Calculated properties

1. ZrCuZn11 in C2/m: r2SCAN meta-GGA Cu NQCC (absolute value) 6.22 MHz, frequency of the uppermost Cu NQR line 3.25 MHz
2. BaZnOS (barium zinc oxysulfide) in P3m1, No. 156: r2SCAN meta-GGA Zn NQCC (absolute value) 20.1 MHz, frequency of the uppermost Zn NQR line 6.03 MHz, principal component of the electric field gradient at the oxygen site 6.38 ×10²¹ V/m², electric field gradient asymmetry η at the oxygen nucleus 0.00, O NQCC (absolute value) 3.95 MHz, frequency of the uppermost O NQR line 1.18 MHz
3. Br8 Cs1 H2 V1 in P-1, No. 2: r²SCAN+rVV10 V NQCC (absolute value) 2.50 MHz, frequency of the uppermost V NQR line 0.503 MHz, principal component of the electric field gradient at the hydrogen site 1.49 ×10²¹ V/m², electric field gradient asymmetry η at the hydrogen nucleus 0.01, H NQCC (absolute value) 0.103 MHz, frequency of the uppermost H NQR line 0.078 MHz
4. Ni2 Ru1 Zr3 in P4/mmm, No. 123: r2SCAN meta-GGA Ru NQCC (absolute value) 4.58 MHz, frequency of the uppermost Ru NQR line 1.37 MHz